DFT results

## In2CuSn (P3m1)
DFT-PBE results
cell volume V: 95.20 Å³
number of formula units Z: 1

## Bi2TeSe2 (#12)
PBE+D3(BJ) results
cell volume (20 atoms): 598.2 Å³
volume per atom: 29.91 Å³